Computed values

With r2SCAN+rVV10, we obtain for NbK2Br4F2 (C2/m) an average K Bader charge of 0.87 e, an average Nb Bader charge of 2.27 e, an average Br Bader charge of -0.65 e and an average F Bader charge of -0.71 e.
With DFT (r2SCAN), we obtain for GaRu3Y3 (Cmcm) an average Y Bader charge of 1.57 e, an average Ru Bader charge of -1.48 e and an average Ga Bader charge of -0.27 e.
Calculations on TaCoAs (Pnma) with DFT (r2SCAN) yield an average Ta Bader charge of 1.20 e, an average Co Bader charge of -0.18 e and an average As Bader charge of -1.02 e.
With r2SCAN+rVV10, we obtain for NbZrTe4 (C2/m) an average Zr Bader charge of 1.67 e, an average Nb Bader charge of 1.28 e and an average Te Bader charge of -0.74 e.
With DFT (r2SCAN), we obtain for SrP2O6 (P-1) an average Sr Bader charge of 1.73 e, an average P Bader charge of 3.87 e and an average O Bader charge of -1.58 e.
Calculations on La3Pd4Ga2 (C2/m) with DFT (r2SCAN) yield an average La Bader charge of 1.49 e, an average Pd Bader charge of -1.08 e and an average Ga Bader charge of -0.08 e.
Calculations on PaIBr6 (C2/m) with r2SCAN+rVV10 yield an average Pa Bader charge of 2.41 e, an average I Bader charge of 0.26 e and an average Br Bader charge of -0.45 e.
Calculations on Cu2AuZn3 (Cmmm) with DFT (r2SCAN) yield an average Cu Bader charge of -0.06 e, an average Au Bader charge of -0.81 e and an average Zn Bader charge of 0.31 e.
Calculations on Ba(BF4)2 (C2/m) with DFT (r2SCAN) yield an average Ba Bader charge of 1.82 e, an average B Bader charge of 2.52 e and an average F Bader charge of -0.86 e.
Calculations on Cr2B (C2/m) with DFT (r2SCAN) yield an average Cr Bader charge of 0.54 e and an average B Bader charge of -1.08 e.
Calculations on Ta3NpCs2O12 (R-3m) with DFT (r2SCAN) yield an average Cs Bader charge of 0.92 e, an average Np Bader charge of 2.99 e, an average Ta Bader charge of 3.06 e and an average O Bader charge of -1.17 e.
With DFT (r2SCAN), we obtain for RhGe (P21/c) an average Rh Bader charge of -0.43 e and an average Ge Bader charge of 0.43 e.
With DFT (r2SCAN), we obtain for Sn4Co2Mg (R-3m) an average Mg Bader charge of 1.52 e, an average Co Bader charge of -0.69 e and an average Sn Bader charge of -0.03 e.
Calculations on HfMn2Ge2 (I4/mmm) with DFT (r2SCAN) yield an average Hf Bader charge of 1.59 e, an average Mn Bader charge of 0.28 e and an average Ge Bader charge of -1.08 e.
Calculations on MnCaO3 (P6_322) with r2SCAN+U yield an average Ca Bader charge of 1.63 e, an average Mn Bader charge of 1.94 e and an average O Bader charge of -1.19 e.
With DFT (r2SCAN), we obtain for In7AuSr2 (P4mm) an average Sr Bader charge of 1.42 e, an average Au Bader charge of -1.23 e and an average In Bader charge of -0.23 e.
With DFT (r2SCAN), we obtain for Ni2ScCaP2 (P-3m1) an average Ca Bader charge of 1.41 e, an average Sc Bader charge of 1.68 e, an average Ni Bader charge of -0.37 e and an average P Bader charge of -1.18 e.
With DFT (r2SCAN), we obtain for TlIO3 (R3m) an average Tl Bader charge of 0.82 e, an average I Bader charge of 2.67 e and an average O Bader charge of -1.16 e.
With r2SCAN+U, we obtain for Fe3Ge2O8 (P2_1/c) an average Fe Bader charge of 1.82 e, an average Ge Bader charge of 2.47 e and an average O Bader charge of -1.30 e.
With r2SCAN+rVV10, we obtain for C18H8Cl2CuI2N2O2 (P2_1/c) an average Cl Bader charge of -0.26 e.
With r2SCAN+rVV10, we obtain for IrInSe3 (C2) an average In Bader charge of 1.13 e, an average Ir Bader charge of 0.29 e and an average Se Bader charge of -0.47 e.
With DFT (r2SCAN), we obtain for Zn11PtSr (C2/m) an average Sr Bader charge of 1.33 e, an average Pt Bader charge of -1.23 e and an average Zn Bader charge of -0.01 e.
Calculations on Cu4Pd7Ni (P-1) with DFT (r2SCAN) yield an average Ni Bader charge of 0.39 e, an average Pd Bader charge of -0.19 e and an average Cu Bader charge of 0.24 e.
Calculations on In3Pt2NiCe3 (P-62m) with DFT (r2SCAN) yield an average Ce Bader charge of 1.47 e, an average Ni Bader charge of -0.78 e, an average Pt Bader charge of -1.62 e and an average In Bader charge of -0.13 e.
With DFT (r2SCAN), we obtain for Ga5Cu6Zr3 (Immm) an average Zr Bader charge of 1.57 e, an average Cu Bader charge of -0.47 e and an average Ga Bader charge of -0.38 e.
Calculations on Pt2Cm5O12 (C2/m) with DFT (r2SCAN) yield an average Pt Bader charge of 1.62 e, a mean net Bader charge per curium atom of 2.17 e and an average O Bader charge of -1.17 e.
Calculations on Tl3Ac (Pm-3m) with DFT (r2SCAN) yield an average Ac Bader charge of 1.52 e and an average Tl Bader charge of -0.51 e.
With r2SCAN+rVV10, we obtain for BiSb3Te6 (R3m) an average Bi Bader charge of 0.75 e, an average Sb Bader charge of 0.61 e and an average Te Bader charge of -0.43 e.
With r2SCAN+rVV10, we obtain for PdLa2Te3 (Pnma) an average La Bader charge of 1.69 e, an average Pd Bader charge of -0.54 e and an average Te Bader charge of -0.95 e.
With DFT (r2SCAN), we obtain for weberite (AlMgNa2F7) an average Na Bader charge of 0.92 e, an average Mg Bader charge of 1.79 e, an average Al Bader charge of 2.64 e and an average F Bader charge of -0.90 e.
With r2SCAN+U+rVV10, we obtain for MnTl2LiBr5 (Cmc2_1) an average Li Bader charge of 0.89 e, an average Tl Bader charge of 0.69 e, an average Mn Bader charge of 1.36 e and an average Br Bader charge of -0.73 e.
Calculations on NpLi6RbO6 (R-3m) with r2SCAN+U yield an average Rb Bader charge of 0.78 e, an average Li Bader charge of 0.88 e, an average Np Bader charge of 2.63 e and an average O Bader charge of -1.45 e.